* La2IrS [R-3m]: r2SCAN+rVV10 DOS at the Fermi level 0.59 per eV per atom